With r²SCAN, we obtain for Li4ScPu3Se8 (space group R-3m) a sizes of spin moments (with spin-orbit coupling, Pu) of 4.63 μB and a net spin moment (with spin-orbit coupling) of 14.56 μB per formula unit.
Calculations on Bi5Cu2O12 (space group C2/m) with r²SCAN yield a sizes of spin moments (with spin-orbit coupling, Cu) of 0.99 μB and a net spin moment (with spin-orbit coupling) of 4.99 μB per formula unit.
With r2SCAN+rVV10, we obtain for PbPaCl$_6$ (space group No. 163) a sizes of spin moments (with spin-orbit coupling, Pa) of 0.86 μB and a net spin moment (with spin-orbit coupling) of 0.93 μB per formula unit.
With r²SCAN, we obtain for Ni$_8$Ir$_2$Ga (space group No. 12) a sizes of spin moments (with spin-orbit coupling, Ir) of 0.44 μB and a net spin moment (with spin-orbit coupling) of 5.11 μB per formula unit.
Calculations on EuCuScTe3 (space group Cmcm) with r2SCAN+rVV10 yield a sizes of spin moments (with spin-orbit coupling, Eu) of 6.87 μB and a net spin moment (with spin-orbit coupling) of 6.97 μB per formula unit.
With r2SCAN+U, we obtain for CsPuSnI$_6$ (space group No. 149) a sizes of spin moments (with spin-orbit coupling, Pu) of 4.76 μB and a net spin moment (with spin-orbit coupling) of 4.86 μB per formula unit.
Calculations on LiUBr$_4$ (space group No. 12) with r2SCAN+rVV10 yield a sizes of spin moments (with spin-orbit coupling, U) of 2.62 μB.
With r²SCAN, we obtain for BaSrMgTaO$_6$ (space group No. 216) a sizes of spin moments (with spin-orbit coupling, O) of 0.17 μB and a net spin moment (with spin-orbit coupling) of 1.00 μB per formula unit.
With r2SCAN+U, we obtain for Li2AcPuF8 (space group I-4) a sizes of spin moments (with spin-orbit coupling, Pu) of 4.31 μB and a net spin moment (with spin-orbit coupling) of 4.85 μB per formula unit.
Calculations on K$_2$Cu$_2$IrO$_6$ (space group No. 166) with r2SCAN+U yield a sizes of spin moments (with spin-orbit coupling, Cu) of 0.31 μB.
With r²SCAN, we obtain for Ti2Fe3Pt4 (space group C2/m) a sizes of spin moments (with spin-orbit coupling, Ti) of 0.44 μB, a sizes of spin moments (with spin-orbit coupling, Pt) of 0.19 μB and a net spin moment (with spin-orbit coupling) of 8.51 μB per formula unit.
With r2SCAN+U, we obtain for TlNiTcF$_6$ (space group No. 74) a sizes of spin moments (with spin-orbit coupling, Ni) of 1.73 μB and a sizes of spin moments (with spin-orbit coupling, Tc) of 1.23 μB.
Calculations on Sr3Y2PuN6 (space group C2/m) with r²SCAN yield a sizes of spin moments (with spin-orbit coupling, Pu) of 2.22 μB and a net spin moment (with spin-orbit coupling) of 1.89 μB per formula unit.
Calculations on CaPaNb$_2$O$_8$ (space group No. 82) with r²SCAN yield a sizes of spin moments (with spin-orbit coupling, Pa) of 0.69 μB.
With r²SCAN, we obtain for FePd$_4$Pt$_3$ (space group No. 59) a sizes of spin moments (with spin-orbit coupling, Fe) of 3.51 μB, a sizes of spin moments (with spin-orbit coupling, Pd) of 0.28 μB, a sizes of spin moments (with spin-orbit coupling, Pt) of 0.32 μB and a net spin moment (with spin-orbit coupling) of 5.40 μB per formula unit.
Calculations on K$_3$Sc$_3$PaS$_8$ (space group No. 166) with r2SCAN+rVV10 yield a sizes of spin moments (with spin-orbit coupling, Pa) of 0.74 μB and a net spin moment (with spin-orbit coupling) of 0.92 μB per formula unit.